## Ti2InGa (P4/mmm, no. 123)
PET-OMat-S (machine-learned potential) results
unit cell volume: 70.18 Å³
number of formula units Z: 1

## In3As2Sb (Imm2, no. 44)
r²SCAN results
unit cell volume (12 atoms): 367.8 Å³
volume per atom: 30.65 Å³

## InSbO4 (I41md)
r²SCAN results
unit cell volume: 294.5 Å³
number of atoms in the cell: 24

## Sr2AgInO4 (P4/mmm, no. 123)
PW91 results
unit cell volume: 144.4 Å³
number of atoms in the cell: 8

## TiSnTe4 (P2/m)
optB88-vdW results
unit cell volume: 191.2 Å³
number of atoms in the cell: 6

## NiCoAl (Cmcm, no. 63)
HSE results
remark: doubtful
unit cell volume: 140.9 Å³
number of formula units Z: 4

## ScIrRhGa (F-43m)
GGA-PBEsol results
unit cell volume: 234.7 Å³
number of atoms in the cell: 16

## InNbO2F (P4/mmm, no. 123)
r²SCAN results
unit cell volume: 70.50 Å³
number of formula units Z: 1
volume per atom: 14.10 Å³

## MoPt8 (I4/mmm, no. 139)
r²SCAN results
unit cell volume (Z = 2): 274.5 Å³

## Ge2C (I-4m2, no. 119)
r²SCAN results
unit cell volume: 180.6 Å³
number of formula units Z: 4

## magnesium gallate (P4122, no. 91)
HSE results
unit cell volume: 282.8 Å³
number of formula units Z: 4

## La6InAgZn4 (I4/mmm, no. 139)
MACE-MPA-0 (machine-learned potential) results
unit cell volume: 664.1 Å³
number of formula units Z: 2
volume per atom: 27.67 Å³

## Cu3Sn2Sb (P4/mmm, no. 123)
r²SCAN results
unit cell volume: 111.8 Å³
number of formula units Z: 1

## fcc copper
GGA-PBEsol results
unit cell volume: 45.24 Å³
number of atoms in the cell: 4
volume per atom: 11.31 Å³

## RuRhGa2 (Fm-3m)
CHGNet 0.3.0 (machine-learned potential) results
unit cell volume (16 atoms): 223.6 Å³

## CaZn2Se3 (Cc, no. 9)
r²SCAN results
unit cell volume (24 atoms): 630.7 Å³
volume per atom: 26.28 Å³

## CePd2Sn2 (P21/m)
r²SCAN results
unit cell volume: 224.9 Å³
number of formula units Z: 2

## Cu3Zn2 (R-3m, no. 166)
GGA-PBE results
unit cell volume (hexagonal axes, Z = 3): 195.4 Å³

## Sr2MgP2 (Cmc21, no. 36)
r²SCAN+rVV10 results
unit cell volume (20 atoms): 533.0 Å³

## Si8C7Ge (Pm, no. 6)
GGA-PBE results
unit cell volume: 184.7 Å³
number of atoms in the cell: 16

## orthorhombic platinum monogermanide
r²SCAN results
unit cell volume: 131.4 Å³
number of formula units Z: 4
volume per atom: 16.43 Å³

## LiBi3O4Cl2 (Amm2, no. 38)
r²SCANh results
unit cell volume (Z = 2): 359.4 Å³
volume per atom: 17.97 Å³

## zinc-blende gallium(III) nitride (F-43m, no. 216)
optPBE-vdW results
unit cell volume: 94.79 Å³
number of atoms in the cell: 8

## Ti2W2C3 (R-3m)
r²SCAN results
unit cell volume (hexagonal axes, 21 atoms): 240.9 Å³
volume per atom: 11.47 Å³

## CuInMo2O8 (C2/c, no. 15)
r²SCAN results
unit cell volume (Z = 4): 547.7 Å³

## BaLa2Pt (R3m, no. 160)
r²SCAN results
unit cell volume (hexagonal axes): 497.9 Å³
number of atoms in the cell: 12

## Pb2GeC12F6 (P1, no. 1)
r²SCAN results
unit cell volume: 263.1 Å³
number of atoms in the cell: 21
volume per atom: 12.53 Å³

## PdBi (P63/mmc, no. 194)
r²SCAN+rVV10 results
unit cell volume (4 atoms): 89.12 Å³

## In2Ga3NAs4 (R3m)
LDA results
unit cell volume (hexagonal axes, 30 atoms): 651.4 Å³

## Hf3Zr2Si4N (R3m)
GGA-PBEsol results
unit cell volume (hexagonal axes, Z = 3): 514.7 Å³

## ZrAuIn (P63/mmc, no. 194)
GGA-PBEsol results
unit cell volume: 119.7 Å³
number of atoms in the cell: 6

## HoV4FeSn7 (Imm2, no. 44)
GGA-PBE results
unit cell volume (26 atoms): 511.2 Å³